First-principles data

monoclinic W₂Mo₃S₁₀ (Cm), two-dimensional structure, 2L
functional: rVV10
cleavage energy: 0.48 J/m2

monoclinic Eu₂GeOsO₈ (C2), evaluated at temperature T = 300 K
functional: DFT-r2SCAN
a-axis κ_ph within one 100 nm crystallite: 3.2 W/mK
single-grain lattice thermal conductivity κ_l (b axis, 100 nm grain): 2.2 W/mK
intragranular κ_lat along the c axis (grain size 100 nm): 3.2 W/mK

Cr3CoAs4 (P2/m)
functional: DFT-r2SCAN
d_NN(Co–As): 2.46 Å
d_NN(Cr–As): 2.51 Å

NaAgCaCl4 (Imma)
functional: r2SCAN+rVV10
conduction-band effective mass along b: 0.43 m₀
m_e*[001]: 0.44 m₀
effective electron mass in the a direction: 0.45 m₀

tetragonal MnFe₈ (I4/mmm)
functional: DFT-r2SCAN
cell volume per atom: 11.9 Å^3/atom

rutile SnO₂
functional: GLLB-SC
computed smallest direct gap: 3.096 eV
lab value: band gap = 3.6 eV (bulk)

orthorhombic CuHg₂AlTe₄ (Pmn2₁)
functional: r2SCAN+rVV10 and r2SCAN
frequency of the strongest IR mode: 301 cm⁻¹
intensity of the strongest IR band: 237 km/mol
IR intensity summed over all modes: 1308 km/mol
wavenumber of the highest-lying longitudinal polar phonon: 316 cm⁻¹

orthorhombic ZnV₃O₈ (Iba2), evaluated at temperature T = 600 K
functional: r2SCAN+U
median phonon mean free path for heat conduction: 7.3 nm
median heat-carrier speed: 3.0 km/s
κ-weighted median phonon relaxation time: 2.6 ps

Zr2SbSe2 (R-3m)
functional: r2SCAN+rVV10
average QTAIM charge of Zr: 1.77 e
average QTAIM charge of Sb: -1.46 e
average QTAIM charge of Se: -1.04 e

monoclinic RhSbP(010) surface (P2₁/c), terminated by SbP over Rh, from the bulk band edges
functional: DFT-HSE06
surface ionization energy: 5.40 eV

trigonal Ti₃NiZn₂(112̄2) surface (P3̄m1)
functional: r2SCAN+rVV10
workfunction: 3.97 eV

diaspore-type GaO(OH), evaluated at temperature T = 300 K
functional: DFT-r2SCAN
median speed of the phonons responsible for heat conduction along the easiest heat-flow direction: 2.9 km/s
median τ of heat-carrying phonons along the κ_max direction: 5.3 ps